DFT results

Q: What does PBEsol give for tetragonal Ag2Ca3 (space group P4/mbm, no. 127)?
A: The cell volume is 276.7 Å³, the number of atoms in the cell is 10 and the volume per atom is 27.67 Å³.